Simulation summary

Calculations on Ga$_{2}$MgTeO$_{6}$ [No. 15] with DFT (r2SCAN) yield a CBM effective mass of 0.99 m_0. Calculations on BaAgSe$_{2}$ (barium silver selenide) [No. 123] with r2SCAN+rVV10 yield an optical absorption per unit volume of a small spherical particle in water between 400 and 700 nm of 24 μm²/μm³ and an optical absorption per unit volume of a small spherical particle in water between 700 and 1350 nm of 9.9 μm²/μm³. With r2SCAN+rVV10, we obtain for a cubic LuMg(110)/orthorhombic GeS(001) junction (remark: this method failed a lab check: work of separation) a work of separation W$_{sep}$ of 2.73 J/m^2. With DFT (r2SCAN), we obtain for SrYNi2Si4 [Amm2] an optical dielectric constant (real part, 633 nm) of 2.9 and an imaginary relative permittivity (2nk) at 633 nm of 13.